We ran vdW-DF-cx on SrSbSe$_2$F (P4/nmm) and found that its volume per atom is 24 Å^3/atom. We ran DFT-r2SCAN on UMn$_5$P$_3$ (Pnma) and found that its C$_{11}$ is 187 GPa, its C$_{12}$ is 65.1 GPa, its C$_{13}$ is 34.1 GPa, its C$_{22}$ is 186 GPa, its C$_{23}$ is 64.9 GPa and its C$_{33}$ is 212 GPa. When Ba2MgCl6 (P21/c) is calculated with DFT-HSE06, the calculated smallest direct band-gap energy E$_g$,dir is 6.99 eV and the calculated E$_{gap}$ with SO coupling is 6.97 eV. When Bi$_2$CN$_2$O$_2$ (P$\bar{3}$m1) is calculated with DFT-r2SCAN, the onset of the high-absorption region (α ≥ 10/μm) is 2.845 eV, the 589 nm reflectivity is 21.39 %, the index of refraction n for 589 nm light is 2.721, the Im(ñ) at 589 nm is 0.000, the index of refraction n for 193 nm light is 1.618 and the Im(ñ) at 193 nm is 1.697. When Ca$_3$SbP (Pmmn) is calculated with r2SCAN+rVV10, the P a-axis RMS displacement at 298 K is 0.093 angstrom, the root-mean-square displacement of phosphorus atoms along b at 298 K is 0.090 angstrom and the 298 K rms displacement ⟨u_c²⟩^(1/2) of phosphorus atoms is 0.093 angstrom. We ran DFT-r2SCAN on La$_2$HfO$_5$ (Pnma) and found that its shear modulus G is 55 GPa and its tensile modulus is 143 GPa. We ran DFT-PBEsol on InGa$_2$Al$_3$P$_6$ (P3m1) and found that its lowest optical phonon frequency at Γ (imaginary shown as negative) is 43.56 cm-1. When KHgCrCl$_6$ (P$\bar{3}$1c) is calculated with r2SCAN+U+rVV10, the EFG tensor eigenvalue V$_{zz}$ for K is -0.67 ×10²¹ V/m², the asymmetry parameter η of the K EFG tensor is 0.00, the K NQCC (absolute value) is 0.981 MHz and the highest K NQR frequency is 0.490 MHz.